Calculations on rhombohedral Ta3Na2B8 (#166) with r²SCAN yield a net moment of 0.00 μB per atom.
Calculations on Pd2PtCd2S8 (C2/m) with GGA-PBEsol (remark: doubtful) yield a mean electron mass of 0.61 electron masses.